| Crystal | Space group | Theory | Result |
|---|---|---|---|
| Na2HgSnS4 | I-42m | DFT-r2SCAN | calculated density 3.80 g/cm³; cohesive energy 2.99 eV atom⁻¹ |
| V3Mo3SnSi | R3 | DFT-PBE | net magnetization 0.00 μB/atom |
| L1₁-ordered PtCu | - | MACE-MPA-0 (machine-learned potential) | V/N 14.0 A^3/atom |
| LaZrTaO6 | P321 | DFT-PBEsol | calculated density 6.83 g/cm³ |